{"compound": "tetragonal Ti4Ru5Ga (110)", "space_group": "P4/mmm", "system": "8.6 Å slab", "method": "DFT (r2SCAN)", "density of states within about 0.2 eV of the Fermi level [states/eV per atom]": 0.659}